Simulation summary

BaAg2Se2 (space group P-3m1) by DFT-r2SCAN => unit-cell volume 133.7 Å³, number of atoms in the cell 5, volume per atom 26.73 Å³
ordered AuGa0.5Al1.5 (space group Pn-3m, #224) by DFT-r2SCAN => unit cell volume 218.4 Å³, number of atoms in the cell 12
In2SSe2 (space group Imm2, #44) by DFT-r2SCAN => volume of the unit cell 290.1 Å³, number of formula units Z 2
Cu2SeBr (space group R3m, #160) by MACE-MPA-0 (machine-learned potential) => volume of the unit cell (hexagonal axes) 271.6 Å³, number of formula units Z 3
PtNiCuAl2 (space group P3m1, #156) by EAM (force field) => unit cell volume (5 atoms) 73.19 Å³
Li4Zn4Sb3P (space group P-43m, #215) by PET-MAD-S 1.6 (machine-learned potential) => volume of the unit cell 236.0 Å³, number of formula units Z 1
Sc2VC2 (space group C2/c) by N12 => cell volume V (20 atoms) 260.0 Å³
K2NaAlF6 (space group Fm-3m) by DFT-r2SCAN => cell volume V (40 atoms) 528.4 Å³
BiTeO (space group I4/mmm, #139) by BEEF-vdW => volume of the unit cell 298.7 Å³, number of formula units Z 4
Sr2Zn5In (space group Cmcm, #63) by DFT-r2SCAN => unit-cell volume (Z = 4) 723.5 Å³
alpha-SnS (space group Pnma) by DFT (LDA) => unit cell volume (Z = 4) 183.9 Å³
Ag5Al (space group Cmmm) by DFT-r2SCAN => unit cell volume 202.5 Å³, number of atoms in the cell 12
NbMo2Se4Te2 (space group P-6m2) by rev-vdW-DF2 => volume of the unit cell (9 atoms) 207.3 Å³, volume per atom 23.04 Å³
SrGeBr6 (space group R-3m, #166) by DFT-r2SCAN => conventional cell volume (hexagonal axes, Z = 3) 891.8 Å³
Pt7InB2 (space group C222, #21) by DFT-r2SCAN => cell volume 288.4 Å³, number of atoms in the cell 20, volume per atom 14.42 Å³
chalcopyrite CdGeP2 (space group I-42d, #122) by DFT-r2SCAN => cell volume 359.0 Å³, number of atoms in the cell 16